Computed values

Ba2 F12 V3 (P-1) by r2SCAN with spin–orbit coupling → spin magnetisation 0.35 T
TiNi4Rh (F-43m) by r2SCAN with spin–orbit coupling → spin magnetisation 0.30 T
Fe1 Ga1 N1 Ni2 (P4/mmm) by r2SCAN with spin–orbit coupling → spin magnetisation 0.48 T
Cl1 Eu2 H3 (P-3m1) by r2SCAN with spin–orbit coupling → spin magnetisation 1.73 T
C32H26Mn2N4O10 (P-1) by r2SCAN with spin–orbit coupling → spin magnetisation 0.17 T
Ag1 Mg2 O6 W1 (P1) by r2SCAN with spin–orbit coupling → spin magnetisation 0.10 T
Al1 Co2 (Cmcm) by r2SCAN with spin–orbit coupling → spin magnetisation 0.97 T
O7 P2 Rb1 V1 (P21/c) by r2SCAN with spin–orbit coupling → spin magnetisation 0.15 T